DFT results

N8Nb3Rb4Ta (P-4, No. 81)
functional: SevenNet-l3i5 (machine-learned potential)
volume per atom: 20.4 Å³/atom

F5HMn (C2/c, No. 15)
functional: r²SCAN+U+rVV10
volume per atom: 10.9 Å³/atom

GaLaTe2 (P21/m, No. 11)
functional: DFT-r2SCAN
volume per atom: 29.9 Å³/atom

LaSbSe (P4/nmm)
functional: r²SCAN+rVV10
volume per atom: 27.9 Å³/atom

PtRh2Sr2 (Immm, No. 71)
functional: PET-OMat-S (machine-learned potential)
volume per atom: 23.1 Å³/atom

Al2Ca3HeO6 (I4/mmm, No. 139)
functional: DFT-r2SCAN
volume per atom: 10.7 Å³/atom

Co4NbRu (F-43m, No. 216), (111) biaxial strain, ε = -0.75%
functional: DFT-PBEsol
volume per atom: 11.8 Å³/atom

Cs2F5Ni (P4/mmm, No. 123)
functional: DFT-HSE06
volume per atom: 21.5 Å³/atom

Ag4CaP2 (Cmmm, No. 65)
functional: DFT-r2SCAN
volume per atom: 18.4 Å³/atom

Ge2SeSnTe2 (Cm, No. 8), +1.5% strain applied along the [010] axis
functional: DFT-r2SCAN
volume per atom: 28.5 Å³/atom

Cu2HgPbS4 (I-42m, No. 121)
functional: DFT-HSE06
volume per atom: 22.3 Å³/atom

As6B7N (I-4m2, No. 119)
functional: DFT-PBEsol
volume per atom: 12.4 Å³/atom

In4SbPBi2 (I-4)
functional: DFT-HSE06
volume per atom: 33.9 Å³/atom

AuC2K (P42/mmc, No. 131), (001) biaxial strain, ε = +1.2%
functional: r²SCAN+rVV10
volume per atom: 23.9 Å³/atom

In3Ni2Sc3 (P-62m, No. 189)
functional: DFT-r2SCAN
volume per atom: 18.9 Å³/atom

Al4S3Se3 (Cm, No. 8), -1% strain applied along the [001] axis
functional: r²SCAN+D3(BJ)
volume per atom: 21.0 Å³/atom